Simulation summary

trigonal Be2(NH3)B4N4F4 in P3 by HSE06 (remark: or more) => largest eigenvalue of the HSE06 hole effective mass tensor 50 m_e